Calculated properties

Compound, Symmetry, System, Functional, "Computed E_g,surf [eV]"
InAsO4·H2O, P-1, "(1-10) surface, ending in H (out of H2O) over OH (out of H2O) and O", r2SCAN meta-GGA, 2.76
cobalt chromate (112), "Cmcm, No. 63", "outermost layer O, subsurface O", r2SCAN+U, 1.67
lithium hexafluoroniobate (01-12), "R-3, No. 148", "outermost layer F, subsurface 2 F", r2SCAN meta-GGA, 5.95